Task: estimate the RPA@PBEsol result for tetragonal VNi (I41/amd, No. 141) (remark: doubtful: it includes the strain energy of another functional's geometry).
Answer: energy relative to the CsCl-type phase -44.17 meV per atom